MgPtZn (Amm2) | r2SCAN | imaginary part of the interband dielectric function at 3 eV 9.6 | imaginary part of the interband dielectric function at 5 eV 7.1
chalcopyrite cadmium tin diphosphide, n-type carriers | HSE06 with spin–orbit coupling | thermopower S with 1e+18 carriers/cm³ at 300 K -196 μV K⁻¹ | thermopower S with 1e+19 carriers/cm³ at 300 K -64 μV K⁻¹
BaCuPuTe3 (Cmcm) | HSE06 | calculated smallest valence-to-conduction band separation at the same k-point 0.98 eV
Ti4ZnGaC2 (P-6m2) | r2SCAN | average QTAIM charge of Ti 1.50 e | average QTAIM charge of Zn -0.90 e | average QTAIM charge of Ga -0.96 e | average QTAIM charge of C -2.07 e
Y2MgNi4Sn3 (P-4m2) | r2SCAN | volume per atom 18.8 Å³/atom
CaSbO2Cl (P2_1/m) | PBEsol+D3(BJ) | E_form -2.24 eV/atom
CaY2Cu4Ga2 (C2/m) | r2SCAN | zz component of the Ca electric-field-gradient tensor in its principal axis system -2.38 ×10²¹ V/m² | η of the EFG at Ca 0.09 | absolute value of the nuclear quadrupole coupling constant of calcium 2.34 MHz | frequency of the uppermost Ca NQR line 0.502 MHz | zz component of the Y electric-field-gradient tensor in its principal axis system 4.31 ×10²¹ V/m² | η of the EFG at Y 0.65
magnesium metastannate (Cmcm) | MACE-MPA-0 (machine-learned potential) | E_form -2.09 eV/atom
Ba2Pt4Zn3Ge (P-4m2) | r2SCAN | E_form -0.72 eV/atom
Ca4MnO5 (C2/m) | r2SCAN+U | B_0 123 GPa
Sc4Pd3Ga (R-3m) | r2SCAN | number of 4p electrons per gallium atom in filled states 2.8 | occupied Ga 4p band centre relative to E_F -2.31 eV
tetragonal AlInP2 (112) [zincblende (110)]/sulvanite-type Cu3VSe4 (110) heterostructure | r2SCAN+rVV10 with HSE06 band edges | E_v(AlInP2) - E_v(Cu3VSe4) -0.18 eV | E_c(AlInP2) - E_c(Cu3VSe4) 0.31 eV